Simulation summary

## monoclinic ZrNb<sub>3</sub>Mn<sub>8</sub> (Cm)
DFT (r2SCAN) results
mean Bader basin volume V<sub>Bader</sub> of Zr: 14.7 Å3
mean Bader basin volume V<sub>Bader</sub> of Nb: 17.0 Å3
mean Bader basin volume V<sub>Bader</sub> of Mn: 14.5 Å3

## orthorhombic ScAg<sub>5</sub>Zn<sub>2</sub> (Amm2)
DFT (r2SCAN) results
mean Bader basin volume V<sub>Bader</sub> of Sc: 11.3 Å3
mean Bader basin volume V<sub>Bader</sub> of Ag: 18.9 Å3
mean Bader basin volume V<sub>Bader</sub> of Zn: 15.5 Å3